Calculated properties

Compound; Space group; Theory; Result
Ca2NbO4; I4/mmm; MACE-MPA-0 (machine-learned potential); "unit-cell volume 195.6 Å³; number of atoms in the cell 14"
YCo2P2; Fmmm; r²SCAN+rVV10; "unit-cell volume 272.7 Å³; number of atoms in the cell 20; volume per atom 13.63 Å³"
monoclinic Nb4ReTa4; C2/m; r2SCAN; "unit-cell volume 315.2 Å³; number of atoms in the cell 18; volume per atom 17.51 Å³"
ullmannite NiSSb; -; r2SCAN; unit-cell volume (Z = 4) 208.9 Å³
NbSnS4; C2/m; r²SCAN+D3(BJ); "unit-cell volume 260.8 Å³; number of formula units Z 2"
triclinic K6O8Xe; P-1; r2SCAN; unit-cell volume (Z = 1) 263.7 Å³
cubic GaS; F-43m; PBE+D3(BJ); "unit-cell volume 197.9 Å³; number of formula units Z 4"
VPt3; Pmmn; r2SCAN; unit-cell volume (Z = 2) 117.2 Å³
orthorhombic Al4CuIr2Ni; Cmmm; PBEsol; unit-cell volume (16 atoms) 205.7 Å³
monoclinic AsBa2NZn; P21/m; PBEsol; "unit-cell volume (Z = 2) 252.1 Å³; volume per atom 25.21 Å³"
tetragonal Ba2CaMoO6; I4/m; LDA; "unit-cell volume (Z = 2) 281.4 Å³; volume per atom 14.07 Å³"
cubic OsTeTi; F-43m; LDA; "unit-cell volume 223.4 Å³; number of atoms in the cell 12; volume per atom 18.62 Å³"
orthorhombic MgO5Te2; Pbcn; B3LYP; unit-cell volume (32 atoms) 486.4 Å³
rhombohedral Fe3Li3O8Pd; R-3m; PBEsol; "unit-cell volume (hexagonal axes) 439.6 Å³; number of formula units Z 3"
rhombohedral As6BaCa8; R-3; r2SCAN; unit-cell volume (hexagonal axes, 45 atoms) 1353 Å³
monoclinic Ge10PbSn; Cm; MACE-MPA-0 (machine-learned potential); "unit-cell volume 615.8 Å³; number of formula units Z 2; volume per atom 25.66 Å³"
SnSi2O6; C2; PBE; "unit-cell volume (18 atoms) 267.3 Å³; volume per atom 14.85 Å³"
InGaS3; Cc; r2SCAN; "unit-cell volume (Z = 4) 491.0 Å³; volume per atom 24.55 Å³"
tetragonal BaLi4Y4; I4/mmm; PBEsol; "unit-cell volume 524.8 Å³; number of formula units Z 2"
hexagonal CuSnZr; P63mc; MACE-MPA-0 (machine-learned potential); "unit-cell volume (6 atoms) 114.0 Å³; volume per atom 19.00 Å³"
monoclinic CoGe4Pd2Pt; Pm; optB88-vdW; "unit-cell volume 127.7 Å³; number of atoms in the cell 8"
orthorhombic B4MoSi; Immm; HSE06; "unit-cell volume 103.2 Å³; number of atoms in the cell 12"
MgCd4Hg3Te8; P3m1; r²SCAN+D3(BJ); "unit-cell volume 552.8 Å³; number of formula units Z 1; volume per atom 34.55 Å³"
tetragonal AgAu6CuSc4; I4mm; r2SCAN; "unit-cell volume 431.1 Å³; number of atoms in the cell 24"
α-Fe2O3; -; MACE-MPA-0 (machine-learned potential); "unit-cell volume (hexagonal axes) 327.2 Å³; number of formula units Z 6"
monoclinic Ge5Ir2; C2/c; r2SCAN; "unit-cell volume 473.2 Å³; number of atoms in the cell 28"
orthorhombic F4KV; Cmcm; r²SCAN+U; unit-cell volume (24 atoms) 366.5 Å³
trigonal CuNi2; P-3m1; EAM (force field); "unit-cell volume 33.53 Å³; number of atoms in the cell 3; volume per atom 11.18 Å³"
monoclinic BaCaO9P2V; P21/c; r²SCAN+U; "unit-cell volume (56 atoms) 730.8 Å³; volume per atom 13.05 Å³"
orthorhombic LaSb4Y3; Cmmm; r²SCAN+rVV10; "unit-cell volume 493.8 Å³; number of formula units Z 2"
VSnS4; P2/m; LDA; unit-cell volume (Z = 1) 112.0 Å³
CoCu3Be4; P4/mmm; r2SCAN; "unit-cell volume 74.24 Å³; number of formula units Z 1"